Computed values

fersmite (CaNb2O6); HSE; calculated minimum direct band gap 5.42 eV; bandgap calculated with spin–orbit coupling (SOC) 5.33 eV
cubic Cd4Be3Si3O12Te [P-43n, #218]; r²SCAN (remark: without LO-TO splitting); highest Γ-point phonon frequency 1022 cm⁻¹